r2SCAN run on Sc3AsO7 in C2221 finished: volume of the conventional unit cell = 468.2 Å³, number of formula units Z = 4, volume per atom = 10.64 Å³
r2SCAN run on NdCo₂B₂ in I4/mmm finished: unit cell volume = 126.4 Å³, number of atoms in the cell = 10, volume per atom = 12.64 Å³
r2SCAN+rVV10 run on NaZnInCl₆ in P3̄1c finished: unit-cell volume = 424.3 Å³, number of atoms in the cell = 18
PBEsol run on Ga5BAs6 in P3m1 finished: volume of the unit cell (Z = 1) = 257.8 Å³
r2SCAN+rVV10 run on Zr₂NbSe₆ in C2/m finished: volume of the unit cell = 448.6 Å³, number of atoms in the cell = 18
PET-MAD-S 1.6 (machine-learned potential) run on Ti₂PbN in R3̄m finished: unit-cell volume (hexagonal axes) = 184.4 Å³, number of formula units Z = 3, volume per atom = 15.37 Å³
r2SCAN run on Ni₃Te₄ in C2/m finished: unit cell volume (14 atoms) = 284.7 Å³
PET-MAD-S 1.6 (machine-learned potential) run on CsRbAgBi in Ama2 finished: unit cell volume = 669.9 Å³, number of formula units Z = 4, volume per atom = 41.87 Å³